Within r2SCAN, orthorhombic Zn2Cd2SeTe3 (Pmm2, no. 25) is found to have an effective mass of electrons of 0.10 m₀. tetragonal InCd2KSe4 (I-42m, no. 121) was studied in r2SCAN, where its effective mass of electrons equals 0.14 m₀. triclinic TcKBr6Cl (P1, no. 1) was studied in r2SCAN+rVV10, where its effective mass of electrons equals 13.00 m₀. Within r2SCAN, La3BeScS7 (P63) is found to have an effective mass of electrons of 1.20 m₀. orthorhombic K2GeF4 (Cmcm, no. 63) was studied in r2SCAN, where its effective mass of electrons equals 0.92 m₀. trigonal ordered Cd0.125Zn0.875Te (P3m1, no. 156) was studied in r2SCAN, where its effective mass of electrons equals 0.11 m₀. RbLiHfSe3 (P21/m) was studied in r2SCAN+rVV10, where its effective mass of electrons equals 0.73 m₀. Within PBEsol, orthorhombic SnCd2Se2S2 (Fmm2, no. 42) is found to have an effective mass of electrons of 0.16 m₀. Within HSE06 with spin-orbit coupling where it matters, over all directions, CsCl-type magnesia is found to have an effective mass of electrons of 0.31 m₀. Within r2SCAN+U, monoclinic MnP4O12 (P21, no. 4) is found to have an effective mass of electrons of 9.40 m₀. Within r2SCAN+U, monoclinic CrAl2O5 (C2/c, no. 15) is found to have an effective mass of electrons of 3.50 m₀. Within HSE06, orthorhombic GaMnCa2O5 (Ima2, no. 46) is found to have an effective mass of electrons of 0.42 m₀.